Formula  Symmetry  Functional  Total spin moment [μB/formula unit]
TiFe4As2  No. 136  r2SCAN  9.45